Calculated properties

Calculations on ordered Hg0.5Zn0.5S2C2N2 (I-4) with r2SCAN shifted to the HSE06 gap yield a no(589 nm) of 2.09 and a RI at 589 nm (along c) of 1.88.

With r2SCAN+rVV10 shifted to the HSE06 gap, we obtain for FrHTe (Amm2) a na(589 nm) of 2.91, a refractive index at 589 nm for light polarized along b of 2.05 and a RI at 589 nm (along c) of 2.02.

With r2SCAN+U shifted to the HSE06 gap, we obtain for Li3V5O8 (C2/m) a refractive index at 589 nm for light polarized along b of 0.95, a refractive index n for 589 nm light polarised at 54° to the c axis of 0.98 and a refractive index at 589 nm in a direction 19° from the a axis of 2.35.

With r2SCAN+rVV10 shifted to the HSE06 gap, we obtain for Sr5In2P6 (Pbam) a na(589 nm) of 3.34, a refractive index at 589 nm for light polarized along b of 3.89 and a RI at 589 nm (along c) of 3.32.

Calculations on CaAtCl (C2/m) with r2SCAN+rVV10 shifted to the HSE06 gap yield a refractive index at 589 nm in a direction 25° from the a axis of 1.96, a refractive index n for 589 nm light polarised at 46° to the c axis of 1.97 and a refractive index at 589 nm for light polarized along b of 1.99.

With r2SCAN shifted to the HSE06 gap, we obtain for Cs2PdF4 (P4/mmm) a no(589 nm) of 1.55 and a RI at 589 nm (along c) of 1.52.

Calculations on ordered ZnGe0.5Si0.5As2 (I-4) with r2SCAN shifted to the HSE06 gap yield a no(589 nm) of 4.00 and a RI at 589 nm (along c) of 4.14.

With r2SCAN+rVV10 shifted to the HSE06 gap, we obtain for C6H6AsBrO3 (P2_1/c) a refractive index at 589 nm for light polarized along b of 1.74, a refractive index at 589 nm in a direction 25° from the a axis of 1.74 and a refractive index n for 589 nm light polarised at 51° to the c axis of 2.03.

Calculations on CuZn2SeO6 (C2/c) with r2SCAN shifted to the HSE06 gap yield a refractive index at 589 nm in a direction 22° from the a axis of 1.98, a refractive index n for 589 nm light polarised at 18° to the c axis of 2.05 and a refractive index at 589 nm for light polarized along b of 2.11.

Calculations on C12H16O3 (P-1) with r2SCAN+rVV10 shifted to the HSE06 gap yield a refractive index n for 589 nm light polarised at 44° to the c axis of 1.54, a refractive index at 589 nm in a direction 28° from the a axis of 1.79 and a refractive index for 589 nm light polarised at an angle of 19° to the b-axis of 1.99.

Calculations on Tl2AgBrCl3 (Amm2) with r2SCAN+rVV10 shifted to the HSE06 gap yield a na(589 nm) of 1.99, a refractive index at 589 nm for light polarized along b of 2.21 and a RI at 589 nm (along c) of 2.23.

With r2SCAN+U shifted to the HSE06 gap, we obtain for CsCrMoF6 (C2/c) a refractive index n for 589 nm light polarised at 10° to the c axis of 1.45, a refractive index at 589 nm in a direction 12° from the a axis of 1.47 and a refractive index at 589 nm for light polarized along b of 1.47.